Computed values

| crystal | symmetry | method | result | expt. |
|---|---|---|---|---|
| C14H14CdCl2N2O4 | P-1 | r2SCAN+rVV10 | energy above the ground-state hull 154 meV/atom; crystal binding energy relative to isolated atoms 4.89 eV/atom; crystal density 2.00 g/cm^3 | - |
| AgPbPuO5 | C2/c | r2SCAN+U | energy above the ground-state hull 163 meV/atom; crystal density 7.86 g/cm^3 | - |
| ordered Cs0.75Rb0.25H | I4/mmm | r2SCAN+rVV10 | energy above the ground-state hull 11 meV/atom; crystal binding energy relative to isolated atoms 1.85 eV/atom; crystal density 3.37 g/cm^3 | - |
| LuAm2TaO6 | P2_1/c | r2SCAN meta-GGA | energy above the ground-state hull 0.0 meV/atom; crystal binding energy relative to isolated atoms 6.71 eV/atom; crystal density 11.37 g/cm^3; heat of formation with spin-orbit effects included -3.290 eV/atom | - |
| NaLa2PaN4 | Fmm2 | r2SCAN meta-GGA | energy above the ground-state hull 48 meV/atom; crystal binding energy relative to isolated atoms 5.74 eV/atom; crystal density 7.17 g/cm^3; heat of formation with spin-orbit effects included -1.445 eV/atom | - |
| LiMn2O2(SO4)2 | P1 | r2SCAN+U | energy above the ground-state hull 76 meV/atom; crystal density 3.29 g/cm^3 | - |
| CaBiSc2O6 | R3 | r2SCAN meta-GGA | energy above the ground-state hull 76 meV/atom; crystal binding energy relative to isolated atoms 5.82 eV/atom; crystal density 5.51 g/cm^3; heat of formation with spin-orbit effects included -2.825 eV/atom | - |
| ordered W0.25Mo0.75TeSe | P3m1 | r2SCAN+rVV10 | energy above the ground-state hull 33 meV/atom; crystal binding energy relative to isolated atoms 4.40 eV/atom; crystal density 7.80 g/cm^3; heat of formation with spin-orbit effects included -0.451 eV/atom | - |
| KGa(CO3)2 | R-3 | r2SCAN meta-GGA | energy above the ground-state hull 0.0 meV/atom; crystal binding energy relative to isolated atoms 5.37 eV/atom; crystal density 3.20 g/cm^3 | - |
| Li2VHO2 | P-3m1 | r2SCAN meta-GGA | energy above the ground-state hull 27 meV/atom; crystal binding energy relative to isolated atoms 4.49 eV/atom; crystal density 3.14 g/cm^3 | - |
| LiIrAg2H6 | P-3m1 | r2SCAN meta-GGA | energy above the ground-state hull 74 meV/atom; crystal binding energy relative to isolated atoms 2.95 eV/atom; crystal density 5.72 g/cm^3; heat of formation with spin-orbit effects included -0.104 eV/atom | - |
| Na3B5O9·H2O | Pca21 | r2SCAN meta-GGA | energy above the ground-state hull 0.0 meV/atom; crystal binding energy relative to isolated atoms 5.67 eV/atom; crystal density 2.52 g/cm^3 | - |
| Ag2CO3 | C2/c | r2SCAN meta-GGA | energy above the ground-state hull 51 meV/atom; crystal binding energy relative to isolated atoms 4.45 eV/atom; crystal density 5.92 g/cm^3 | Ag2CO3 (P21/m): density 6.1 g/cm³ |
| Hf2ON2 | P1 | r2SCAN meta-GGA | energy above the ground-state hull 1 meV/atom; crystal binding energy relative to isolated atoms 7.50 eV/atom; crystal density 10.49 g/cm^3; heat of formation with spin-orbit effects included -2.462 eV/atom | - |
| WBr3Cl | P-1 | r2SCAN+U+rVV10 | energy above the ground-state hull 35 meV/atom; crystal density 5.40 g/cm^3 | - |
| CdScNpO6 | P-31c | r2SCAN meta-GGA | energy above the ground-state hull 77 meV/atom; crystal binding energy relative to isolated atoms 5.59 eV/atom; crystal density 6.70 g/cm^3; heat of formation with spin-orbit effects included -2.692 eV/atom | - |
| KAgZnS2 | Cmme | r2SCAN+rVV10 | energy above the ground-state hull 32 meV/atom; crystal binding energy relative to isolated atoms 3.24 eV/atom; crystal density 3.90 g/cm^3 | - |
| NpPu4O10 | I4/m | r2SCAN+U | energy above the ground-state hull 0.0 meV/atom; crystal density 11.49 g/cm^3 | - |
| Na2YVF8 | Cmmm | r2SCAN+U | energy above the ground-state hull 73 meV/atom; crystal density 3.34 g/cm^3 | - |
| BeSn2F6 | C2/c | r2SCAN+rVV10 | energy above the ground-state hull 10 meV/atom; crystal binding energy relative to isolated atoms 4.59 eV/atom; crystal density 4.47 g/cm^3; heat of formation with spin-orbit effects included -2.788 eV/atom | - |
| Tl2(IO3)3 | P-1 | r2SCAN meta-GGA | energy above the ground-state hull 0.0 meV/atom; crystal binding energy relative to isolated atoms 2.88 eV/atom; crystal density 6.29 g/cm^3; heat of formation with spin-orbit effects included -0.451 eV/atom | - |
| Zn2NI | Pnma | r2SCAN meta-GGA | energy above the ground-state hull 0.0 meV/atom; crystal binding energy relative to isolated atoms 2.59 eV/atom; crystal density 5.69 g/cm^3; heat of formation with spin-orbit effects included -0.335 eV/atom | - |
| BaGaAlO4 | C2 | r2SCAN meta-GGA | energy above the ground-state hull 14 meV/atom; crystal binding energy relative to isolated atoms 5.71 eV/atom; crystal density 4.60 g/cm^3 | - |
| SbSeCl9 | P2_1/m | r2SCAN+rVV10 | energy above the ground-state hull 0.0 meV/atom; crystal binding energy relative to isolated atoms 2.33 eV/atom; crystal density 2.92 g/cm^3; heat of formation with spin-orbit effects included -0.749 eV/atom | - |